SiSn (#119) was studied in r²SCAN, where its conventional cell volume equals 86.27 Å³ and its number of atoms in the cell equals 4.
Within PBE, Fe5CoSn2 (Amm2) is found to have a cell volume of 221.8 Å³ and a number of formula units Z of 2.
Within HSE06, Na2CuCl3 (#139) is found to have a unit-cell volume (Z = 2) of 247.0 Å³.
Ca6InGaO2 (#225) was studied in optB88-vdW, where its volume of the unit cell equals 889.8 Å³ and its number of formula units Z equals 4.